First-principles data

Compound	Space group	Case	Theory	Remark	Result
monoclinic Mo2Tm2C3	C2/m, No. 12	-	r2SCAN	-	K_0 173 GPa
tetragonal Ca3BN3	P4/mmm, No. 123	CB electrons	HSE06+SOC	-	maximum S²σ/τ at room temperature 2.6 ×10¹⁰ W/(m K² s); maximum S²σ/τ at 600 K 8.1 ×10¹⁰ W/(m K² s); maximum S²σ/τ at 900 K 19 ×10¹⁰ W/(m K² s)
triclinic C8H10BLiO10	P-1, No. 2	-	r²SCAN+rVV10	-	second-order elastic constant C44 4.4 GPa; second-order elastic constant C55 3.4 GPa; second-order elastic constant C66 8.7 GPa; second-order elastic constant C14 0.2 GPa; second-order elastic constant C15 1.6 GPa; second-order elastic constant C16 -3.6 GPa
rhombohedral K3SbSe4	R3c, No. 161	(01-12) surface	r²SCAN+rVV10	-	surface energy per unit area 0.38 J m-2
cubic MnSr6O8	Fm-3m, No. 225	-	r²SCAN+U	-	per-atom electron population of the occupied Mn(3d) states 4.8; occupied Mn 3d band center relative to the valence band maximum -3.20 eV; per-atom electron population of the occupied O(2p) states 5.3; occupied O 2p band center relative to the valence band maximum -1.26 eV
trigonal Ta2Zn4O9	P-3c1, No. 165	-	HSE06	-	calculated E_g^dir 4.87 eV
Sb4GaN4As	I-4m2	on the lattice of In4GaN4As	SCAN	doubtful	density of states N(E) averaged over approximately E_F ± 0.2 eV 0.400 states/eV per atom
tetragonal HgCs2SiSe4	I-4, No. 82	-	PET-OMAD-S (machine-learned potential)	-	lowest Γ-point phonon frequency excluding acoustic modes (imaginary reported as negative) 23.15 cm⁻¹
NdRh3B	Pm-3m	-	r2SCAN	-	volume-normalised absorption cross-section of a small spherical particle in water over 400–700 nm 11 μm²/μm³; volume-normalised absorption cross-section of a small spherical particle in water over 700–1350 nm 3.6 μm²/μm³
tetragonal TiBaN2	P4/nmm, No. 129	-	r²SCAN+rVV10	-	K_0 117 GPa
monoclinic Al2Eu2CaGe4	C2/m, No. 12	-	r2SCAN	-	per-atom electron population of the occupied Eu(5d) states 1.8; occupied Eu 5d band center relative to the Fermi level -3.30 eV; per-atom electron population of the occupied Eu(4f) states 6.9; occupied Eu 4f band center relative to the Fermi level -0.31 eV; per-atom electron population of the occupied Al(3p) states 1.9; occupied Al 3p band center relative to the Fermi level -4.42 eV
monoclinic V2PtBaO8	C2/m, No. 12	-	r2SCAN	-	K_0 56 GPa